Within r2SCAN+U, Fe3InO6 (space group Ia-3) is found to have an average volume per atom of 11.1 Å3/atom.
Within HSE, vanadium hopping between interstitial positions in bixbyite scandia (q=+2, unpaired electrons: 3) is found to have a 3D migration barrier of 2.28 eV.